compound  space group  functional  unit-cell volume [Å³]  number of formula units Z
IrNbTa2  #225  PBEsol  262.3  4